First-principles data

## Hg₃CdTe₄ in P4̄3m
the study of doping limits (r2SCAN+rVV10, against HSE06's band edges) results
n-type doping limit below the conduction band minimum: -0.52 eV
lowest Fermi level attainable by p-type doping, referenced to the VBM: -0.30 eV
lesser of the p-type doping limit above EV and the n-type doping limit below EC: -0.52 eV

## cubic Mg₂Si
the study of doping limits (r2SCAN, against HSE06's band edges) results
n-type doping limit below the conduction band minimum: -0.67 eV
lowest Fermi level attainable by p-type doping, referenced to the VBM: -0.31 eV
lesser of the p-type doping limit above EV and the n-type doping limit below EC: -0.67 eV

## Mg2BN2Br in C2/c
the study of doping limits (r2SCAN, against HSE06's band edges) results
n-type doping limit below the conduction band minimum: -0.51 eV
lowest Fermi level attainable by p-type doping, referenced to the VBM: 2.09 eV

## BeCdSn₂P₄ in I4̄
the study of doping limits (r2SCAN, against HSE06's band edges) results
n-type doping limit below the conduction band minimum: 0.146 eV
lowest Fermi level attainable by p-type doping, referenced to the VBM: 0.22 eV

## pyrite-type CdS₂
the study of doping limits (r2SCAN, against HSE06's band edges) results
n-type doping limit below the conduction band minimum: 1.18 eV
lowest Fermi level attainable by p-type doping, referenced to the VBM: -0.70 eV